rigid-ion Morse (force field) run on tetragonal rutile tin(IV) oxide finished: unit cell volume (6 atoms) = 71.80 Å³, volume per atom = 11.97 Å³
r2SCAN run on CdZnGe2As4 (space group I-4, #82) finished: unit cell volume = 382.7 Å³, number of atoms in the cell = 16
PBEsol run on Sr3Zr2TiO9 (space group Cmmm, #65) finished: cell volume = 400.5 Å³, number of atoms in the cell = 30, volume per atom = 13.35 Å³
r2SCAN+rVV10 run on Cs3GdO3 (space group C2/m, #12) finished: unit cell volume (Z = 4) = 741.7 Å³
PBE run on 4H-ZnS (space group P63mc) finished: conventional cell volume (8 atoms) = 162.0 Å³
r2SCAN+D3(BJ)-ATM run on CCl3F3Si (space group C2/m) finished: unit cell volume = 667.7 Å³, number of atoms in the cell = 32, volume per atom = 20.87 Å³
r2SCAN+rVV10 run on RbEuBi (space group P4/nmm, #129) finished: unit cell volume = 268.6 Å³, number of formula units Z = 2
TPSS run on SrCuGaP2 (space group I-4m2, #119) finished: cell volume (Z = 2) = 192.5 Å³
r2SCAN run on Co4Ni4Cu5Ru (space group Pm, #6) (remark: doubtful) finished: unit cell volume = 156.9 Å³, number of atoms in the cell = 14, volume per atom = 11.21 Å³
r2SCAN run on Nb12AlSi5C6 (space group P-62m) finished: conventional cell volume = 335.9 Å³, number of atoms in the cell = 24
r2SCAN run on CdY2ScC (space group P4/mmm, #123) finished: conventional cell volume = 111.2 Å³, number of atoms in the cell = 5
PBE run on CrPdPt (space group P4mm, #99) finished: unit cell volume = 175.1 Å³, number of atoms in the cell = 12